ordered Ga2Te2.5Se0.5 in P1 by HSE06 => mean distance from Te to its 2 nearest neighbours 2.644 Å